First-principles data

formula	space group	method	calculated smallest direct gap [eV]
UOIBr	Pc	HSE06	1.83